First-principles data

crystal  symmetry  theory  result
La3Sb2Y  Ibam  r2SCAN+rVV10  E_hull 30 meV per atom; energy of cohesion 4.81 eV/atom; density of states at the Fermi level 0.58 per eV per atom; unrenormalized Sommerfeld coefficient γ_0 8.22 mJ/(mol K²); density 6.48 g cm⁻³; E_form (SOC) -1.039 eV/atom
CoRhSc2  Fm-3m  r2SCAN  E_hull 10 meV per atom; energy of cohesion 5.24 eV/atom; density of states at the Fermi level 0.27 per eV per atom; unrenormalized Sommerfeld coefficient γ_0 2.52 mJ/(mol K²); density 6.48 g cm⁻³